DFT results

Q: What does PET-MAD-S 1.6+D3(BJ) (machine-learned potential) give for MoSeTe (Pnnm)?
A: The cell volume V (12 atoms) is 275.0 Å³.

Task: estimate the PET-OMat-S (machine-learned potential) result for Hf₃Cu₄Ge₂ (P-62m).
Answer: cell volume V 141.0 Å³ and number of atoms in the cell 9

Q: What does GGA-PBEsol give for Ta₃Nb₃Ga₄ (Amm2)?
A: The cell volume V is 327.2 Å³ and the number of formula units Z is 2.

Q: What does r²SCAN give for TaWN₂ (Pmmn)?
A: The cell volume V (Z = 4) is 167.5 Å³.

Q: What does r²SCAN give for LiSc₄Fe₃Ir₈ (Pm-3m)?
A: The cell volume V is 239.0 Å³, the number of atoms in the cell is 16 and the volume per atom is 14.94 Å³.

Q: What does r²SCAN give for NdScSi (I4/mmm)?
A: The cell volume V is 293.9 Å³ and the number of formula units Z is 4.

Q: What does DFT-LDA give for vacancy-ordered double perovskite Cs2SnCl6 (Fm-3m)?
A: The cell volume V is 992.8 Å³ and the number of atoms in the cell is 36.

Task: estimate the r2SCAN+rVV10 result for Lu₂SeS₂ (Pbcn).
Answer: cell volume V (20 atoms) 469.6 Å³

Q: What does r2SCAN+rVV10 give for Pb₃MnTe₄ (Pm-3m)?
A: The cell volume V is 258.1 Å³ and the number of atoms in the cell is 8.

Q: What does r²SCAN give for Ca2CoPt3 (R-3m) (remark: not the ground state)?
A: The cell volume V (hexagonal axes) is 323.8 Å³ and the number of atoms in the cell is 18.

Q: What does r²SCAN give for RbGaSi₂O₆ (C222₁)?
A: The cell volume V is 632.0 Å³ and the number of formula units Z is 4.

Task: estimate the PET-OMat-S (machine-learned potential) result for FeIr₆Cu (P4/mmm).
Answer: cell volume V 110.9 Å³ and number of atoms in the cell 8

Q: What does GGA-PBEsol give for Nb₂TaMo₂W₄ (C2/m)?
A: The cell volume V (Z = 2) is 290.2 Å³ and the volume per atom is 16.12 Å³.

Task: estimate the GGA-PBE result for LiCa (P4/mmm).
Answer: cell volume V (Z = 1) 62.68 Å³ and volume per atom 31.34 Å³

Q: What does PBE+D3 give for Hg₂ZnTe₃ (Imm2)?
A: The cell volume V is 398.1 Å³ and the number of formula units Z is 2.

Task: estimate the r2SCAN+rVV10 result for LiSbTe₂ (R-3m).
Answer: cell volume V (hexagonal axes, Z = 3) 336.8 Å³